First-principles data

* Ni2AuZn in I4/mmm, -0.75% biaxial strain in the (001) plane: PBEsol+DMFT coefficient of the T-linear term in the electronic heat capacity 12.396 mJ/(mol K²)
* orthorhombic intermetallic V2CoNi5 in Pbam: DFT (r2SCAN) energy above the hull (EAH) 52 meV/atom, crystal binding energy relative to isolated atoms 4.81 eV per atom, DOS(E_F) 0.87 per eV per atom, γ_band 16.48 mJ/(mol K²), density 8.61 g cm⁻³
* La2Zn2Sn in Cmmm: DFT (r2SCAN) energy above the hull (EAH) 46 meV/atom, crystal binding energy relative to isolated atoms 3.41 eV per atom, DOS(E_F) 0.71 per eV per atom, γ_band 8.40 mJ/(mol K²), density 6.82 g cm⁻³, E_form (SOC) -0.594 eV per atom
* Y4NiAg3 in P4/mmm: DFT (r2SCAN) energy above the hull (EAH) 26 meV/atom, crystal binding energy relative to isolated atoms 4.03 eV per atom, DOS(E_F) 0.65 per eV per atom, γ_band 12.24 mJ/(mol K²), density 6.78 g cm⁻³
* Nb12Pt3In in Pmmm: DFT (r2SCAN) energy above the hull (EAH) 14 meV/atom, crystal binding energy relative to isolated atoms 6.40 eV per atom, DOS(E_F) 1.17 per eV per atom, γ_band 44.0 mJ/(mol K²), density 10.69 g cm⁻³, E_form (SOC) -0.368 eV per atom
* ZnRh2Pt in I4/mmm: PBEsol+DMFT coefficient of the T-linear term in the electronic heat capacity 9.604 mJ/(mol K²)
* a-Hf0.51Al0.49O1.75: r²SCAN+rVV10 (remark: a learned potential made the glass) vibrational entropy at room temperature 2.03 k_B per atom, ZPE 78.0 meV/atom
* orthorhombic intermetallic Sc2NiGa2 in Amm2: DFT (r2SCAN) energy above the hull (EAH) 55 meV/atom, crystal binding energy relative to isolated atoms 4.31 eV per atom, DOS(E_F) 0.58 per eV per atom, γ_band 6.80 mJ/(mol K²), density 5.61 g cm⁻³
* orthorhombic intermetallic Ru2Rh2Co in Immm: PBEsol+DMFT coefficient of the T-linear term in the electronic heat capacity 23.050 mJ/(mol K²)
* orthorhombic intermetallic Sc6Fe2In in Immm: DFT (r2SCAN) energy above the hull (EAH) 56 meV/atom, crystal binding energy relative to isolated atoms 4.16 eV per atom, DOS(E_F) 0.82 per eV per atom, γ_band 17.46 mJ/(mol K²), density 4.36 g cm⁻³
* monoclinic Ga2Cu2Se3S in C2: DFT (r2SCAN) heat capacity C_v at 50 K 62.4 J/(mol K), heat capacity C_v at 100 K 124.8 J/(mol K), heat capacity C_v at 200 K 172.8 J/(mol K), heat capacity C_v at 298 K 186.4 J/(mol K), heat capacity C_v at 600 K 196.0 J/(mol K), heat capacity C_v at 1000 K 198.4 J/(mol K)
* orthorhombic intermetallic V4WRu3 in Pmmm: DFT (r2SCAN) energy above the hull (EAH) 20 meV/atom, crystal binding energy relative to isolated atoms 5.98 eV per atom, DOS(E_F) 0.92 per eV per atom, γ_band 17.28 mJ/(mol K²), density 10.52 g cm⁻³, E_form (SOC) -0.282 eV per atom